Simulation summary

## tetragonal Ru2GeSn (P4/mmm)
r²SCAN+rVV10 results
cell volume: 59.75 Å³
number of formula units Z: 1

## hexagonal NiRhGe (P-62m)
r2SCAN meta-GGA results
volume of the unit cell (9 atoms): 115.9 Å³
volume per atom: 12.88 Å³